1. Hf5Fe4Pt in P4/mmm: r²SCAN elastic shear modulus 71.1 GPa, tensile modulus 186 GPa, Poisson ratio (ν) 0.31, ρ 13.5 g/cm³, bulk modulus (K) 160 GPa, universal anisotropy index (5G_V/G_R + K_V/K_R − 6) 0.25
2. VCuRb2S4 in Fddd: r2SCAN+rVV10 elastic shear modulus 7 GPa, tensile modulus 20 GPa
3. Zn2Zr3 in P4/mmm: r²SCAN elastic shear modulus 48.7 GPa, tensile modulus 127 GPa, Poisson ratio (ν) 0.30, ρ 6.91 g/cm³, bulk modulus (K) 108 GPa, universal anisotropy index (5G_V/G_R + K_V/K_R − 6) 1.3; vs experiment: Zn2Zr3 (P42/mnm): density = 6.6 g/cm³ (single crystal)
4. BeHg3Se4 in I-42m: r2SCAN+rVV10 elastic shear modulus 19 GPa, tensile modulus 51 GPa
5. MoW3 in Fm-3m: r²SCAN elastic shear modulus 149 GPa, tensile modulus 386 GPa
6. Ga2Ir3Y in P6/mmm: r²SCAN elastic shear modulus 97 GPa, tensile modulus 249 GPa
7. Nb5Ge3 in I4/mcm: r²SCAN elastic shear modulus 113 GPa, tensile modulus 285 GPa, Poisson ratio (ν) 0.25, ρ 8.43 g/cm³, bulk modulus (K) 193 GPa, universal anisotropy index (5G_V/G_R + K_V/K_R − 6) 0.04; vs experiment: density = 8.55 g/cm³ (W5Si3 type, X-ray density)
8. Sr2RhSi in R3m: r2SCAN+rVV10 elastic shear modulus 9.2 GPa, tensile modulus 25.3 GPa, Poisson ratio (ν) 0.37, ρ 4.08 g/cm³, bulk modulus (K) 30.5 GPa, universal anisotropy index (5G_V/G_R + K_V/K_R − 6) 4.2
9. IrW2B2 in Immm: r2SCAN+rVV10 elastic shear modulus 182 GPa, tensile modulus 468 GPa
10. ZrNb3Zn8 in P3m1: r²SCAN elastic shear modulus 81.7 GPa, tensile modulus 205 GPa, Poisson ratio (ν) 0.26, ρ 8.13 g/cm³, bulk modulus (K) 141 GPa, universal anisotropy index (5G_V/G_R + K_V/K_R − 6) 0.03
11. CaB2C2 in I4/mcm: r²SCAN elastic shear modulus 103 GPa, tensile modulus 248 GPa, Poisson ratio (ν) 0.21, ρ 2.70 g/cm³, bulk modulus (K) 112 GPa, universal anisotropy index (5G_V/G_R + K_V/K_R − 6) 2.4
12. Ga2CuRh in Cmme: r²SCAN elastic shear modulus 80.9 GPa, tensile modulus 209 GPa, Poisson ratio (ν) 0.29, ρ 9.46 g/cm³, bulk modulus (K) 168 GPa, universal anisotropy index (5G_V/G_R + K_V/K_R − 6) 0.32
13. Bi2Sr2Te5 in P-3m1: r²SCAN elastic shear modulus 16 GPa, tensile modulus 38 GPa
14. Zr3YN in Pmn21: r²SCAN elastic shear modulus 45 GPa, tensile modulus 117 GPa
15. CuCo2La2 in Immm: r²SCAN elastic shear modulus 20.1 GPa, tensile modulus 55.0 GPa, Poisson ratio (ν) 0.37, ρ 7.63 g/cm³, bulk modulus (K) 69.6 GPa, universal anisotropy index (5G_V/G_R + K_V/K_R − 6) 1.8
16. Al5HfSc4 in P4/mmm: r²SCAN elastic shear modulus 52.8 GPa, tensile modulus 132 GPa, Poisson ratio (ν) 0.25, ρ 4.27 g/cm³, bulk modulus (K) 88.0 GPa, universal anisotropy index (5G_V/G_R + K_V/K_R − 6) 1.6
17. RuCuAg2O4 in P2/m: r2SCAN+U elastic shear modulus 28 GPa, tensile modulus 79 GPa
18. Tm2BaSe4 in Pnma: r2SCAN+rVV10 elastic shear modulus 33 GPa, tensile modulus 84 GPa
19. Cr4MnMgSe8 in F-43m: r²SCAN elastic shear modulus 29.1 GPa, tensile modulus 77.2 GPa, Poisson ratio (ν) 0.32, ρ 5.00 g/cm³, bulk modulus (K) 73.1 GPa, universal anisotropy index (5G_V/G_R + K_V/K_R − 6) 0.48
20. LaPt4Ga2Al in R-3m: r²SCAN elastic shear modulus 53.6 GPa, tensile modulus 143 GPa, Poisson ratio (ν) 0.33, ρ 12.7 g/cm³, bulk modulus (K) 138 GPa, universal anisotropy index (5G_V/G_R + K_V/K_R − 6) 0.11
21. Cu2NaO2 in Pnma: r²SCAN elastic shear modulus 36.2 GPa, tensile modulus 93.4 GPa, Poisson ratio (ν) 0.29, ρ 5.11 g/cm³, bulk modulus (K) 67.6 GPa, universal anisotropy index (5G_V/G_R + K_V/K_R − 6) 1.4
22. InLaCa2Se4 in P2/m: r2SCAN+rVV10 elastic shear modulus 24.3 GPa, tensile modulus 62.3 GPa, Poisson ratio (ν) 0.29, ρ 4.79 g/cm³, bulk modulus (K) 48.3 GPa, universal anisotropy index (5G_V/G_R + K_V/K_R − 6) 1.8
23. Ga2InY2 in P4/mbm: r²SCAN elastic shear modulus 49.9 GPa, tensile modulus 122 GPa, Poisson ratio (ν) 0.23, ρ 6.27 g/cm³, bulk modulus (K) 74.5 GPa, universal anisotropy index (5G_V/G_R + K_V/K_R − 6) 0.33
24. C28H28Cl2Sn2 in P-1: r2SCAN+rVV10 elastic shear modulus 3.6 GPa, tensile modulus 9.5 GPa, Poisson ratio (ν) 0.34, ρ 1.75 g/cm³, bulk modulus (K) 8.6 GPa, universal anisotropy index (5G_V/G_R + K_V/K_R − 6) 6.7
25. Al3ZnY3Ge2 in P-62m: r²SCAN elastic shear modulus 52.0 GPa, tensile modulus 130 GPa, Poisson ratio (ν) 0.25, ρ 5.16 g/cm³, bulk modulus (K) 85.7 GPa, universal anisotropy index (5G_V/G_R + K_V/K_R − 6) 0.43
26. MoScC2 in R-3m: r²SCAN elastic shear modulus 183 GPa, tensile modulus 445 GPa
27. WNi6Cu in P4/mmm: r²SCAN elastic shear modulus 101 GPa, tensile modulus 264 GPa, Poisson ratio (ν) 0.31, ρ 11.2 g/cm³, bulk modulus (K) 235 GPa, universal anisotropy index (5G_V/G_R + K_V/K_R − 6) 0.98
28. ScCrRh4Ga2 in P4/mmm: r²SCAN elastic shear modulus 82.7 GPa, tensile modulus 217 GPa, Poisson ratio (ν) 0.31, ρ 9.48 g/cm³, bulk modulus (K) 193 GPa, universal anisotropy index (5G_V/G_R + K_V/K_R − 6) 0.40
29. Mg3Fe5Mo4O16 in P-1: r2SCAN+U elastic shear modulus 68 GPa, tensile modulus 181 GPa
30. SrCaGe2 in Pmc21: r²SCAN elastic shear modulus 33.5 GPa, tensile modulus 81.1 GPa, Poisson ratio (ν) 0.21, ρ 4.24 g/cm³, bulk modulus (K) 46.3 GPa, universal anisotropy index (5G_V/G_R + K_V/K_R − 6) 0.16
31. Re4Os2Ir in P63/mmc: r²SCAN elastic shear modulus 233 GPa, tensile modulus 585 GPa
32. Rb2Te3 in Pnma: r2SCAN+rVV10 elastic shear modulus 8.1 GPa, tensile modulus 20.7 GPa, Poisson ratio (ν) 0.28, ρ 4.60 g/cm³, bulk modulus (K) 14.9 GPa, universal anisotropy index (5G_V/G_R + K_V/K_R − 6) 2.3